Calculated properties

Formula & Symmetry & Case & Functional & Remark & Result \\
\hline
wurtzite GaN & P63mc & Zn on Ga's site next to a vacancy of N & DFT (r2SCAN) & - & association energy for (Zn_{Ga}–V_{N})^{2+} formed from Zn_{Ga}^{-} + V_{N}^{3+} (isolated defects minus complex) 2.03 eV; association energy for (Zn_{Ga}–V_{N})^{0} formed from Zn_{Ga}^{-} + V_{N}^{+} (isolated defects minus complex) 1.10 eV \\
alpha-quartz silicon dioxide & P3221 & complex of a Ga substitutional on Si and Li in an interstitial position & hybrid DFT (HSE06) & Ga_Si–Li_i(-2) can rearrange into a lower defect; the host may rearrange around Ga_Si–Li_i(-2); some electrons of Ga_Si–Li_i(-2) may be the host's own; Ga_Si–Li_i can rearrange into a lower defect; the host may rearrange around Li_i(-1) & association energy for n-type limit, EF = Ec (isolated defects minus complex) 0.07 eV \\
monoclinic hafnium dioxide & P21/c & complex of a S substitutional on O and a Ta substitutional on Hf & hybrid DFT (HSE06) & the host may rearrange around S_O–Ta_Hf(+7); S_O–Ta_Hf(+7) may not be converged; the host may rearrange around S_O(+6); S_O(+6) may not be converged; a level of S_O–Ta_Hf may be missing & association energy for (S_{O}–Ta_{Hf})^{7+} formed from S_{O}^{6+} + Ta_{Hf}^{+} (isolated defects minus complex) -1.16 eV \\
ordered Hf0.5Zr0.5O2 & Pc & complex of a La substitutional on Zr and an Y substitutional on Zr, ordered alloy & DFT (r2SCAN) & the host may rearrange around La_Zr–Y_Zr(+2); the host may rearrange around La_Zr(+2) & association energy for (La_{Zr}–Y_{Zr})^{2+} formed from La_{Zr}^{2+} + Y_{Zr}^{0} (isolated defects minus complex) 0.31 eV \\
zinc-blende GaAs & F-43m & Mg on Ga's site next to Zn on Ga's site & hybrid DFT (HSE06) & - & association energy for (Mg_{Ga}–Zn_{Ga})^{2-} formed from Mg_{Ga}^{-} + Zn_{Ga}^{-} (isolated defects minus complex) -0.29 eV \\
aluminium nitride & - & complex of a Ga substitutional on Al and a Ga substitutional on Al & DFT (r2SCAN) & - & association energy for (Ga_{Al}–Ga_{Al})^{0} formed from Ga_{Al}^{0} + Ga_{Al}^{0} (isolated defects minus complex) 0.00 eV \\
zinc(II) oxide & - & complex of a F substitutional on O and a N substitutional on O & hybrid DFT (HSE06) & - & association energy for (F_{O}–N_{O})^{+} formed from F_{O}^{+} + N_{O}^{0} (isolated defects minus complex) 0.11 eV; association energy for (F_{O}–N_{O})^{0} formed from F_{O}^{+} + N_{O}^{-} (isolated defects minus complex) 0.55 eV \\
α-aluminium oxide & R-3c & complex of a vacancy on the O sublattice and a vacancy on the O sublattice & DFT (r2SCAN) & - & association energy for (V_{O}–V_{O})^{4+} formed from V_{O}^{2+} + V_{O}^{2+} (isolated defects minus complex) -0.73 eV; association energy for (V_{O}–V_{O})^{2+} formed from V_{O}^{+} + V_{O}^{+} (isolated defects minus complex) 0.21 eV; association energy for (V_{O}–V_{O})^{+} formed from V_{O}^{0} + V_{O}^{+} (isolated defects minus complex) 0.64 eV; association energy for (V_{O}–V_{O})^{0} formed from V_{O}^{0} + V_{O}^{0} (isolated defects minus complex) 0.39 eV; association energy for (V_{O}–V_{O})^{-} formed from V_{O}^{-} + V_{O}^{0} (isolated defects minus complex) 1.17 eV; association energy for (V_{O}–V_{O})^{2-} formed from V_{O}^{2-} + V_{O}^{0} (isolated defects minus complex) 1.55 eV \\
elemental silicon & - & complex of a Ga substitutional and an In substitutional & hybrid DFT (HSE06) & - & association energy for (Ga_{Si}–In_{Si})^{0} formed from Ga_{Si}^{-} + In_{Si}^{0} + h⁺ (isolated defects minus complex) 0.98 eV; association energy for (Ga_{Si}–In_{Si})^{-} formed from Ga_{Si}^{-} + In_{Si}^{0} (isolated defects minus complex) 0.33 eV; association energy for (Ga_{Si}–In_{Si})^{2-} formed from Ga_{Si}^{-} + In_{Si}^{-} (isolated defects minus complex) -0.63 eV \\
indium gallium zinc oxide & P2/m & complex of a Sn substitutional on Ga and a W substitutional on In, ordered alloy & hybrid DFT (HSE06) & Sn_Ga–W_In(+3) can rearrange into a lower defect & association energy for (Sn_{Ga}–W_{In})^{3+} formed from Sn_{Ga}^{+} + W_{In}^{2+} (isolated defects minus complex) -0.55 eV \\
β-gallia & C2/m & complex of a C substitutional on O and a N substitutional on O & DFT (r2SCAN) & the host may rearrange around C_O(+2) & association energy for (C_{O}–N_{O})^{+} formed from C_{O}^{2+} + N_{O}^{-} (isolated defects minus complex) 2.77 eV \\
sinoite (disilicon dinitride oxide) & - & complex of an Al substitutional on Si and a vacancy on the O sublattice & DFT (r2SCAN) & - & association energy for (Al_{Si}–V_{O})^{+} formed from Al_{Si}^{-} + V_{O}^{2+} (isolated defects minus complex) 1.90 eV; association energy for (Al_{Si}–V_{O})^{-} formed from Al_{Si}^{-} + V_{O}^{0} (isolated defects minus complex) 0.32 eV \\
4H-SiC & P63mc & Mg on Si's site next to N on C's site & DFT (r2SCAN) & - & association energy for (Mg_{Si}–N_{C})^{+} formed from Mg_{Si}^{0} + N_{C}^{+} (isolated defects minus complex) 1.16 eV; association energy for (Mg_{Si}–N_{C})^{0} formed from Mg_{Si}^{-} + N_{C}^{+} (isolated defects minus complex) 1.56 eV; association energy for (Mg_{Si}–N_{C})^{-} formed from Mg_{Si}^{2-} + N_{C}^{+} (isolated defects minus complex) 2.02 eV \\
m-zirconium oxide & - & complex of a Sr substitutional on Zr and F in an interstitial position & hybrid DFT (HSE06) & Sr_Zr–F_i can rearrange into a lower defect; F_i can rearrange into a lower defect & association energy for (Sr_{Zr}–F_{i})^{3-} formed from Sr_{Zr}^{2-} + F_{i}^{-} (isolated defects minus complex) 0.35 eV \\
rutile stannic oxide & - & complex of a Zn substitutional on Sn and H in an interstitial position & PBE0 & - & association energy for (Zn_{Sn}–H_{i})^{0} formed from Zn_{Sn}^{-} + H_{i}^{+} (isolated defects minus complex) 1.12 eV; association energy for (Zn_{Sn}–H_{i})^{-} formed from Zn_{Sn}^{2-} + H_{i}^{+} (isolated defects minus complex) 1.37 eV \\
zincblende Si0.5Ge0.5 & - & complex of F in an interstitial position and O in an interstitial position, ordered alloy & hybrid DFT (HSE06) & F_i can rearrange into a lower defect & association energy for EF = Ev + Eg/2 (isolated defects minus complex) 0.60 eV; association energy for n-type limit, EF = Ec (isolated defects minus complex) 0.60 eV; association energy for neutral pair from neutral constituents (isolated defects minus complex) 0.80 eV \\